According to Boltzmann transport with scattering in proportion to the density of states (r2SCAN's bands fitted to HSE06's, with spin-orbit coupling), CaGeTe2 (space group Pm) has a S (n-type, 10²⁰ cm⁻³, 600 K, τ ∝ 1/DOS) of -74 μV K⁻¹ and a p-type Seebeck coefficient S (10²⁰ cm⁻³, 600 K, DOS-proportional scattering) of 106 μV K⁻¹.